Task: estimate the r2SCAN, harmonic result for MAX-phase Hf2AlC (element: Al).
Answer: square root of the one-axis MSD of aluminum atoms at 298 K calculated with the r²SCAN functional 0.102 angstrom